With HSE12s, we obtain for Nb2CoIr (space group P4/mmm) a unit cell volume of 59.11 Å³ and a number of atoms in the cell of 4.
With r²SCAN, we obtain for In2Sn5 (space group R-3m) a cell volume V (hexagonal axes, 21 atoms) of 567.0 Å³ and a volume per atom of 27.00 Å³.
With r²SCAN+rVV10, we obtain for Cs2SnBr2Cl2 (space group I4/mmm) a cell volume (Z = 2) of 542.1 Å³.
With r²SCAN, we obtain for CuNbO3 (space group C2/m) a unit cell volume (40 atoms) of 576.4 Å³.
Calculations on WNbAs2P2 (space group Cm) with PET-OMAD-S (machine-learned potential) yield a cell volume (12 atoms) of 193.5 Å³.
Calculations on cubic antiperovskite lithium oxychloride with GGA-PBEsol yield a unit cell volume (5 atoms) of 57.95 Å³.
Calculations on LaIn2BiS4 (space group P2/m) with r²SCAN+SOC yield a volume of the unit cell (8 atoms) of 221.6 Å³.
With PET-OMat-S (machine-learned potential), we obtain for LaRu12 (space group I4/mmm) a unit cell volume (26 atoms) of 408.7 Å³.
Calculations on hexagonal graphite (carbon) with optB88-vdW yield a volume of the unit cell of 34.92 Å³ and a number of atoms in the cell of 4.
Calculations on Zr6PtPd (space group Pm-3) with MACE-MPA-0 (machine-learned potential) yield a cell volume (8 atoms) of 163.6 Å³ and a volume per atom of 20.45 Å³.
With PBE+D3(BJ), we obtain for 1T-SnSe2 (space group P-3m1) a volume of the unit cell of 76.77 Å³, a number of atoms in the cell of 3 and a volume per atom of 25.59 Å³.
With GGA-PBEsol, we obtain for CaPt3O6 (space group Cmmm) a conventional cell volume (Z = 2) of 235.1 Å³ and a volume per atom of 11.75 Å³.
Calculations on Mg2SeTe (space group P3m1) with GGA-PBEsol yield a unit cell volume of 118.3 Å³ and a number of formula units Z of 1.
Calculations on Nb4Ru (space group C2/m) with r²SCAN yield a unit cell volume (Z = 2) of 170.1 Å³ and a volume per atom of 17.01 Å³.
With r²SCAN, we obtain for MgGa (space group Cmcm) a conventional cell volume of 158.2 Å³ and a number of atoms in the cell of 8.
With SevenNet-l3i5 (machine-learned potential), we obtain for TaSbSe5 (space group Cmcm) a conventional cell volume of 1236 Å³ and a number of atoms in the cell of 28.
With r²SCAN, we obtain for YCoC2 (space group Amm2) a volume of the unit cell of 95.44 Å³ and a number of atoms in the cell of 8.
With GGA-PBEsol, we obtain for CsRbNa2SeS (space group Pm) (remark: doubtful: it relaxed to a cell whose proportions differ from the given one's by over 8%) a cell volume of 359.2 Å³, a number of formula units Z of 2 and a volume per atom of 29.93 Å³.
Calculations on ZnCdSn2Sb4 (space group I-4) with WC yield a conventional cell volume of 517.7 Å³ and a number of formula units Z of 2.
With r²SCAN, we obtain for Sc2VO4(AsO4) (space group I-4m2) a cell volume V (Z = 2) of 279.1 Å³.
Calculations on Pd2Au2MoTe5 (space group P-1) with r²SCAN+rVV10 yield a unit-cell volume of 1886 Å³, a number of formula units Z of 8 and a volume per atom of 23.57 Å³.
Calculations on Zr3S4Te2 (space group C2/m) with optB88-vdW yield a volume of the conventional unit cell (18 atoms) of 485.2 Å³.
With revPBE, we obtain for Cd4TeSeS2 (space group Cm) a unit cell volume (16 atoms) of 475.0 Å³ and a volume per atom of 29.69 Å³.
Calculations on MgCdRh8Zn4Ge2 (space group I4/mmm) with SevenNet-l3i5 (machine-learned potential) yield a cell volume V (32 atoms) of 459.3 Å³.